First-principles data

| Compound | Symmetry | Functional | Result |
|---|---|---|---|
| BaGeTeO6 | P-6c2 | r²SCAN | cell volume (Z = 2) 263.9 Å³ |
| Sr4Al6O12S | I-43m | r²SCAN | unit cell volume 797.6 Å³; number of formula units Z 2 |
| KCaSiH3Br2 | #33 | HSE | unit-cell volume 761.3 Å³; number of atoms in the cell 32 |
| FrPbSb | #12 | PET-MAD-S 1.6 (machine-learned potential) | cell volume V (Z = 4) 548.2 Å³; volume per atom 45.68 Å³ |
| ZrO2 | Pca21 | r²SCAN | unit cell volume (Z = 4) 136.7 Å³ |
| Ti8ON7 | #225 | r²SCAN | unit cell volume 609.9 Å³; number of formula units Z 4 |
| CsCuO | #139 | r²SCAN | unit cell volume (24 atoms) 587.5 Å³; volume per atom 24.48 Å³ |
| CaZnOS | #186 | SCAN | unit cell volume (8 atoms) 136.9 Å³ |
| AuO | #14 | r²SCAN | unit cell volume (Z = 4) 118.0 Å³ |
| CoSn2 | #140 | r²SCAN | conventional cell volume 217.8 Å³; number of formula units Z 4 |
| La7LuNb24O72 | #8 | r²SCAN | cell volume V 2912 Å³; number of atoms in the cell 208 |
| LiBe2GaS4 | #121 | r²SCAN | unit cell volume (Z = 2) 268.5 Å³; volume per atom 16.78 Å³ |